Simulation summary

Formula	Space group	Method	Remark	Result
Al3PdRu2	Cmmm	r²SCAN	-	elastic constant (C11) 367 GPa; elastic constant (C12) 132 GPa; elastic constant (C13) 130 GPa; elastic constant (C22) 355 GPa; elastic constant (C23) 127 GPa; elastic constant (C33) 359 GPa
SrV2P4O14	P-1	r2SCAN+U	-	elastic constant (C44) 35.7 GPa; elastic constant (C55) 62.1 GPa; elastic constant (C66) 33.6 GPa; elastic constant (C14) -5.1 GPa; elastic constant (C15) -19.9 GPa; elastic constant (C16) 13.4 GPa
PdCaSrBa2	P4/mmm	r²SCAN	-	elastic constant (C11) 33.6 GPa; elastic constant (C12) 9.9 GPa; elastic constant (C13) 11.4 GPa; elastic constant (C33) 31.6 GPa; elastic constant (C44) 10.7 GPa; elastic constant (C66) 7.4 GPa
Ba3La7Cr7Ti3O30	P1	r2SCAN+U	-	elastic constant (C24) -3.2 GPa; elastic constant (C25) 3.1 GPa; elastic constant (C26) 0.4 GPa; elastic constant (C34) 0.7 GPa; elastic constant (C35) -1.7 GPa; elastic constant (C36) -0.1 GPa
MnAgO3	P-1	r2SCAN+U	-	elastic constant (C24) 12.7 GPa; elastic constant (C25) -0.7 GPa; elastic constant (C26) 3.4 GPa; elastic constant (C34) 19.8 GPa; elastic constant (C35) -11.6 GPa; elastic constant (C36) 13.9 GPa
Hf4Se	I-42d	r²SCAN	-	elastic constant (C11) 219 GPa; elastic constant (C12) 91.0 GPa; elastic constant (C13) 61.2 GPa; elastic constant (C33) 226 GPa; elastic constant (C44) 41.0 GPa; elastic constant (C66) 48.0 GPa
Sc7NiBr12	R-3	r2SCAN+rVV10	-	elastic constant (C15) -0.7 GPa
NiZnF5	C2/c	r2SCAN+U	elastically unstable	elastic constant (C44) 4.3 GPa; elastic constant (C55) 59.6 GPa; elastic constant (C66) 4.1 GPa; elastic constant (C15) 48.4 GPa; elastic constant (C25) -26.8 GPa; elastic constant (C35) -11.1 GPa
lanthanum tantalate	P2_1/c	r²SCAN	-	elastic constant (C11) 177 GPa; elastic constant (C12) 122 GPa; elastic constant (C13) 115 GPa; elastic constant (C22) 259 GPa; elastic constant (C23) 157 GPa; elastic constant (C33) 332 GPa
Pt3Co2Fe3	Immm	r²SCAN	-	elastic constant (C11) 271 GPa; elastic constant (C12) 195 GPa; elastic constant (C13) 189 GPa; elastic constant (C22) 241 GPa; elastic constant (C23) 178 GPa; elastic constant (C33) 270 GPa
CuCo2Y2	Immm	r²SCAN	-	elastic constant (C44) 24.4 GPa; elastic constant (C55) 25.3 GPa; elastic constant (C66) 45.5 GPa
SnAu2BaSe4	I222	r2SCAN+rVV10	-	elastic constant (C11) 68.2 GPa; elastic constant (C12) 33.2 GPa; elastic constant (C13) 19.3 GPa; elastic constant (C22) 36.7 GPa; elastic constant (C23) 24.1 GPa; elastic constant (C33) 42.3 GPa
Al(HPO4)(H2PO4)·H2O	P2_1/c	r2SCAN+rVV10	-	elastic constant (C11) 89.5 GPa; elastic constant (C12) 25.1 GPa; elastic constant (C13) 18.8 GPa; elastic constant (C22) 97.6 GPa; elastic constant (C23) 48.1 GPa; elastic constant (C33) 141 GPa
Cu2RuHf3	P4/mmm	r²SCAN	-	elastic constant (C11) 255 GPa; elastic constant (C12) 118 GPa; elastic constant (C13) 116 GPa; elastic constant (C33) 221 GPa; elastic constant (C44) 62.9 GPa; elastic constant (C66) 67.7 GPa
NiV3P6O24	P1	r2SCAN+U	-	elastic constant (C24) -3.6 GPa; elastic constant (C25) -5.8 GPa; elastic constant (C26) -5.7 GPa; elastic constant (C34) -0.5 GPa; elastic constant (C35) 0.4 GPa; elastic constant (C36) -0.3 GPa
Ba2Au5Zn5	Amm2	r²SCAN	-	elastic constant (C11) 91.9 GPa; elastic constant (C12) 51.8 GPa; elastic constant (C13) 58.1 GPa; elastic constant (C22) 101 GPa; elastic constant (C23) 59.7 GPa; elastic constant (C33) 102 GPa
TiPt7	I4/mmm	r²SCAN	-	elastic constant (C11) 340 GPa; elastic constant (C12) 230 GPa; elastic constant (C13) 213 GPa; elastic constant (C33) 348 GPa; elastic constant (C44) 101 GPa; elastic constant (C66) 118 GPa
W2Ta4Ti5	P-1	r²SCAN	-	elastic constant (C11) 210 GPa; elastic constant (C12) 116 GPa; elastic constant (C13) 124 GPa; elastic constant (C22) 230 GPa; elastic constant (C23) 148 GPa; elastic constant (C33) 239 GPa
Ir4BaS8	C2/m	r²SCAN	-	elastic constant (C44) 59.0 GPa; elastic constant (C55) 71.3 GPa; elastic constant (C66) 65.3 GPa; elastic constant (C15) 7.3 GPa; elastic constant (C25) 10.5 GPa; elastic constant (C35) -4.7 GPa
AlNb2Ta3	Cmmm	r²SCAN	-	elastic constant (C11) 241 GPa; elastic constant (C12) 140 GPa; elastic constant (C13) 153 GPa; elastic constant (C22) 255 GPa; elastic constant (C23) 152 GPa; elastic constant (C33) 241 GPa
Ta2MnSe6	C2/m	r2SCAN+rVV10	-	elastic constant (C46) 10.5 GPa
CoLa4Cl5	C2/m	r2SCAN+rVV10	-	elastic constant (C46) -6.5 GPa
Zr4CaN5	Immm	r²SCAN	-	elastic constant (C11) 440 GPa; elastic constant (C12) 107 GPa; elastic constant (C13) 152 GPa; elastic constant (C22) 478 GPa; elastic constant (C23) 98.9 GPa; elastic constant (C33) 434 GPa
Ru2Ba2Ge2C	C2/m	r²SCAN	-	elastic constant (C44) 32.1 GPa; elastic constant (C55) 29.7 GPa; elastic constant (C66) 34.3 GPa; elastic constant (C15) -1.4 GPa; elastic constant (C25) 10.4 GPa; elastic constant (C35) -8.8 GPa
Bi2GaBa	C2/c	r2SCAN+rVV10	-	elastic constant (C11) 51.3 GPa; elastic constant (C12) 22.7 GPa; elastic constant (C13) 19.7 GPa; elastic constant (C22) 57.6 GPa; elastic constant (C23) 16.1 GPa; elastic constant (C33) 76.7 GPa
MnVP2	Pmc2_1	r²SCAN	-	elastic constant (C44) 127 GPa; elastic constant (C55) 132 GPa; elastic constant (C66) 77.9 GPa
TaMn2Si	Fm-3m	r²SCAN	-	elastic constant (C11) 401 GPa; elastic constant (C12) 187 GPa; elastic constant (C44) 146 GPa
SnNa5P3	P2_1/c	r²SCAN	-	elastic constant (C46) 0.1 GPa
In4Bi2S9	P-3c1	r²SCAN	-	elastic constant (C11) 116 GPa; elastic constant (C12) 66.1 GPa; elastic constant (C13) 54.8 GPa; elastic constant (C33) 105 GPa; elastic constant (C44) 23.4 GPa; elastic constant (C14) 0.7 GPa
Sr2NaIO6	P2_1/c	r²SCAN	-	elastic constant (C46) 3.4 GPa
Au3PdCa	Cmcm	r²SCAN	elastically unstable	elastic constant (C44) -36.4 GPa; elastic constant (C55) 22.7 GPa; elastic constant (C66) 27.6 GPa
Co2Zr2Ge2C	C2/m	r²SCAN	-	elastic constant (C46) -2.6 GPa